Simulation summary

## NiPd3S4 (P42/m)
r2SCAN results
CV,m at 50 K: 36.0 J/(mol K)
CV,m at 100 K: 89.6 J/(mol K)
CV,m at 200 K: 151.2 J/(mol K)
CV,m at 298 K: 174.4 J/(mol K)
CV,m at 600 K: 192.8 J/(mol K)
CV,m at 1000 K: 196.8 J/(mol K)

## MgNi6P4 (P-6m2)
r2SCAN results
energy above the convex hull: 26 meV atom⁻¹
cohesion energy: 4.47 eV/atom
DOS at the Fermi level: 0.47 per eV per atom
Sommerfeld constant without mass enhancement: 12.3 mJ/(mol K²)
crystallographic density Dx: 6.41 g cm⁻³

## YWO4 (C2)
r²SCAN+U results
entropy of lattice vibrations at 50 K: 7.2 J/(mol K)
entropy of lattice vibrations at 100 K: 28.2 J/(mol K)
entropy of lattice vibrations at 200 K: 76.2 J/(mol K)
entropy of lattice vibrations at 298 K: 117.0 J/(mol K)
entropy of lattice vibrations at 600 K: 207.0 J/(mol K)
entropy of lattice vibrations at 1000 K: 279.6 J/(mol K)

## rock salt ZrN
r2SCAN results
specific heat (300 K): 0.388 J/(g K)
electronic part of the specific heat: 0.4 J/(mol K)

## HfTiInAl (I4/mmm)
PBEsol+DMFT results
Sommerfeld constant: 7.556 mJ/(mol K²)

## AgIn2 with 2/8 substitution of Ag atoms by Au and 2/16 substitution of In atoms by Ga
r2SCAN results
relative formation volume ΔVf/V_elements: -3.85 %
formation energy: -0.0629 eV/atom
energy relative to competing phases: 0.046 eV/atom

## shandite-type Co3In2S2
r2SCAN results
CV,m at 50 K: 43.4 J/(mol K)
CV,m at 100 K: 94.5 J/(mol K)
CV,m at 200 K: 142.1 J/(mol K)
CV,m at 298 K: 158.2 J/(mol K)
CV,m at 600 K: 170.1 J/(mol K)
CV,m at 1000 K: 172.9 J/(mol K)

## TiSiC2 (P63mc)
r2SCAN results
entropy S at T = 298.15 K: 49.68 J/(mol K)

## HfMoS3Te (P3m1), (0001)-plane biaxial strain: +0.8%
PBEsol+DMFT results
Sommerfeld constant: 5.046 mJ/(mol K²)

## Nd2AuP3 (Pnma)
r2SCAN results
remark: 4f levels left out
energy above the convex hull: 54 meV atom⁻¹
DOS at the Fermi level: 0.09 per eV per atom
Sommerfeld constant without mass enhancement: 1.26 mJ/(mol K²)
crystallographic density Dx: 7.28 g cm⁻³
ΔEf with SOC: -1.188 eV/atom

## ScRuP (P-62m)
r2SCAN results
entropy of lattice vibrations at 50 K: 5.4 J/(mol K)
entropy of lattice vibrations at 100 K: 20.4 J/(mol K)
entropy of lattice vibrations at 200 K: 52.8 J/(mol K)
entropy of lattice vibrations at 298 K: 77.7 J/(mol K)
entropy of lattice vibrations at 600 K: 126.9 J/(mol K)
entropy of lattice vibrations at 1000 K: 164.1 J/(mol K)

## In2TeO6 (P321)
r2SCAN results
CV,m at 50 K: 24.3 J/(mol K)
CV,m at 100 K: 67.5 J/(mol K)
CV,m at 200 K: 130.5 J/(mol K)
CV,m at 298 K: 166.5 J/(mol K)
CV,m at 600 K: 206.1 J/(mol K)
CV,m at 1000 K: 217.8 J/(mol K)